Calculated properties

CsCl-type TlI (Pm-3m) | PBE+D3 | volume of the conventional unit cell (Z = 1): 73.66 Å³